DFT results

1. Ti4BeZn3Cs8O16 in C2, wavelength: 1064: at 1064 nm, r2SCAN carried to HSE06's gap by Miller's rule largest phase-matched effective d at 1064 nm 0.00 pm/V, phase-matched d²/n³ at 1064 nm 0.00 pm²/V², powder's d at 1064 nm 3.72 pm/V, largest d for like polarisations at 1064 nm 5.13 pm/V